DFT results

Q: What does PBE+D3(BJ) give for ordered In0.5Ga0.5S [P-3m1]?
A: The unit cell volume (8 atoms) is 190.5 Å³.